DFT results

r²SCAN+rVV10 predicts that SnHPO4 (P21/c) has a phosphorus 3p occupation number per atom of 1.1, a centre of gravity of the occupied P 3p states with respect to the top of the valence band of -6.42 eV, an oxygen 2p occupation number per atom of 5.0 and a centre of gravity of the occupied O 2p states with respect to the top of the valence band of -4.21 eV.
r²SCAN gives Ga2Ba3N4 (Pnna, orthorhombic) a barium 5p occupation number per atom of 5.9, a centre of gravity of the occupied Ba 5p states with respect to the top of the valence band of -12.40 eV, a gallium 4s occupation number per atom of 0.8, a centre of gravity of the occupied Ga 4s states with respect to the top of the valence band of -7.13 eV, a gallium 4p occupation number per atom of 1.1 and a centre of gravity of the occupied Ga 4p states with respect to the top of the valence band of -3.13 eV.
r²SCAN+U gives PaNiBiO6 (P312, trigonal) a bismuth 6s occupation number per atom of 1.0, a centre of gravity of the occupied Bi 6s states with respect to the top of the valence band of -8.81 eV, a bismuth 6p occupation number per atom of 1.1, a centre of gravity of the occupied Bi 6p states with respect to the top of the valence band of -4.41 eV, a nickel 3d occupation number per atom of 8.2 and a centre of gravity of the occupied Ni 3d states with respect to the top of the valence band of -2.34 eV.
r²SCAN gives SnGaRh2Ba (I4mm, tetragonal) a gallium 4p occupation number per atom of 2.2, an occupied Ga 4p band center relative to the Fermi level of -2.48 eV, a tin 5s occupation number per atom of 1.5, an occupied Sn 5s band center relative to the Fermi level of -7.56 eV, a tin 5p occupation number per atom of 2.8 and an occupied Sn 5p band center relative to the Fermi level of -2.70 eV.
r²SCAN predicts that Ca2PdPt4Si3 (P-4m2) has a palladium 4d occupation number per atom of 9.4, an occupied Pd 4d band center relative to the Fermi level of -2.99 eV, a platinum 5d occupation number per atom of 9.1, an occupied Pt 5d band center relative to the Fermi level of -4.14 eV, a silicon 3p occupation number per atom of 3.0 and an occupied Si 3p band center relative to the Fermi level of -4.19 eV.
r²SCAN gives HfZrZn2 (P4/mmm) a hafnium 5d occupation number per atom of 3.6, an occupied Hf 5d band center relative to the Fermi level of -1.98 eV, a zirconium 4d occupation number per atom of 3.5, an occupied Zr 4d band center relative to the Fermi level of -1.69 eV, a zinc 3d occupation number per atom of 9.9 and an occupied Zn 3d band center relative to the Fermi level of -7.35 eV.
r²SCAN gives GaRh3Y2Si4 (P-4m2, tetragonal) a gallium 4p occupation number per atom of 2.3, an occupied Ga 4p band center relative to the Fermi level of -4.49 eV, a silicon 3p occupation number per atom of 2.8 and an occupied Si 3p band center relative to the Fermi level of -3.76 eV.
r²SCAN gives GaCo2Pr (P2/m, monoclinic) a praseodymium 5d occupation number per atom of 2.4, an occupied Pr 5d band center relative to the Fermi level of -1.83 eV, a cobalt 3d occupation number per atom of 7.8, an occupied Co 3d band center relative to the Fermi level of -1.97 eV, a gallium 4s occupation number per atom of 1.2 and an occupied Ga 4s band center relative to the Fermi level of -7.04 eV.
r²SCAN predicts that Ti6InSb (Pm-3) has a titanium 3d occupation number per atom of 2.9, an occupied Ti 3d band center relative to the Fermi level of -1.35 eV, an indium 5s occupation number per atom of 1.2, an occupied In 5s band center relative to the Fermi level of -6.46 eV, an indium 5p occupation number per atom of 2.9 and an occupied In 5p band center relative to the Fermi level of -2.35 eV.
r²SCAN+rVV10 predicts that C4H14O6P2Sn (P21/c, monoclinic) has a carbon 2p occupation number per atom of 3.3, a centre of gravity of the occupied C 2p states with respect to the top of the valence band of -3.39 eV, a phosphorus 3p occupation number per atom of 1.5, a centre of gravity of the occupied P 3p states with respect to the top of the valence band of -5.37 eV, an oxygen 2p occupation number per atom of 5.0 and a centre of gravity of the occupied O 2p states with respect to the top of the valence band of -2.84 eV.
r²SCAN predicts that CuLuS2 (P3m1, trigonal) has a lutetium 5d occupation number per atom of 2.0, a lutetium 4f occupation number per atom of 14, a centre of gravity of the occupied Lu 4f states with respect to the top of the valence band of -4.81 eV, a copper 3d occupation number per atom of 9.7, a centre of gravity of the occupied Cu 3d states with respect to the top of the valence band of -2.05 eV and a sulfur 3p occupation number per atom of 4.8.
r²SCAN gives Ga5RhSc3 (Amm2, orthorhombic) a scandium 3d occupation number per atom of 1.8, an occupied Sc 3d band center relative to the Fermi level of -1.81 eV, a rhodium 4d occupation number per atom of 8.4, an occupied Rh 4d band center relative to the Fermi level of -2.74 eV, a gallium 4s occupation number per atom of 1.1 and an occupied Ga 4s band center relative to the Fermi level of -6.97 eV.
r²SCAN gives AmK2F6 (Immm, orthorhombic) a potassium 3p occupation number per atom of 6.0, a centre of gravity of the occupied K 3p states with respect to the top of the valence band of -10.45 eV, an americium 6d occupation number per atom of 1.1, a centre of gravity of the occupied Am 6d states with respect to the top of the valence band of -3.65 eV, an americium 5f occupation number per atom of 5.7 and a centre of gravity of the occupied Am 5f states with respect to the top of the valence band of -0.96 eV.
r²SCAN predicts that K(HF)(H2PO4) (P21/c) has an oxygen 2p occupation number per atom of 5.0, a centre of gravity of the occupied O 2p states with respect to the top of the valence band of -2.54 eV, a fluorine 2p occupation number per atom of 5.7 and a centre of gravity of the occupied F 2p states with respect to the top of the valence band of -2.57 eV.
r²SCAN gives Ga4In3Zn2 (P-1, triclinic) a gallium 4s occupation number per atom of 1.3, an occupied Ga 4s band center relative to the Fermi level of -6.11 eV, a gallium 4p occupation number per atom of 2.3 and an occupied Ga 4p band center relative to the Fermi level of -3.53 eV.
r²SCAN+rVV10 predicts that Tl2KCs3H6 (P-3m1, trigonal) has a cesium 5p occupation number per atom of 5.9, a centre of gravity of the occupied Cs 5p states with respect to the top of the valence band of -8.98 eV, a potassium 3p occupation number per atom of 6.0, a centre of gravity of the occupied K 3p states with respect to the top of the valence band of -14.14 eV, a thallium 6s occupation number per atom of 1.6 and a centre of gravity of the occupied Tl 6s states with respect to the top of the valence band of -4.89 eV.
r²SCAN gives In5Rh2Ba (Immm, orthorhombic) a barium 5p occupation number per atom of 6.0, an occupied Ba 5p band center relative to the Fermi level of -13.66 eV, a rhodium 4d occupation number per atom of 8.5, an occupied Rh 4d band center relative to the Fermi level of -2.16 eV, an indium 5s occupation number per atom of 1.1 and an occupied In 5s band center relative to the Fermi level of -5.54 eV.
r²SCAN predicts that Ga2In3Mg3 (C2/m, monoclinic) has an indium 5s occupation number per atom of 1.3, an occupied In 5s band center relative to the Fermi level of -5.32 eV, an indium 5p occupation number per atom of 2.5, an occupied In 5p band center relative to the Fermi level of -3.31 eV, a gallium 4s occupation number per atom of 1.4 and an occupied Ga 4s band center relative to the Fermi level of -5.43 eV.
r²SCAN gives PtY (Cmcm, orthorhombic) an yttrium 4d occupation number per atom of 2.0, an occupied Y 4d band center relative to the Fermi level of -2.74 eV, a platinum 5d occupation number per atom of 9.0 and an occupied Pt 5d band center relative to the Fermi level of -3.41 eV.
r²SCAN gives Rb4O6 (P1, triclinic) a rubidium 4p occupation number per atom of 6.0, an occupied Rb 4p band center relative to the Fermi level of -11.11 eV, an oxygen 2p occupation number per atom of 4.4 and an occupied O 2p band center relative to the Fermi level of -4.05 eV.
r²SCAN predicts that In4NiSr (Cmcm, orthorhombic) has a nickel 3d occupation number per atom of 9.0, an occupied Ni 3d band center relative to the Fermi level of -1.68 eV, an indium 5s occupation number per atom of 1.2, an occupied In 5s band center relative to the Fermi level of -5.39 eV, an indium 5p occupation number per atom of 2.2 and an occupied In 5p band center relative to the Fermi level of -2.86 eV.
r²SCAN+rVV10 gives C10H10CuN2O6P2 (P-1, triclinic) a carbon 2p occupation number per atom of 2.9, a centre of gravity of the occupied C 2p states with respect to the top of the valence band of -5.16 eV, a phosphorus 3p occupation number per atom of 1.3, a centre of gravity of the occupied P 3p states with respect to the top of the valence band of -6.11 eV, an oxygen 2p occupation number per atom of 5.0 and a centre of gravity of the occupied O 2p states with respect to the top of the valence band of -3.56 eV.
r²SCAN gives AuTa4SiC2 (P-6m2, hexagonal) a carbon 2p occupation number per atom of 3.3 and an occupied C 2p band center relative to the Fermi level of -5.18 eV.
r²SCAN predicts that Mn3Zr2 (Fdd2, orthorhombic) has a zirconium 4d occupation number per atom of 3.2, an occupied Zr 4d band center relative to the Fermi level of -1.86 eV, a manganese 3d occupation number per atom of 5.7 and an occupied Mn 3d band center relative to the Fermi level of -2.65 eV.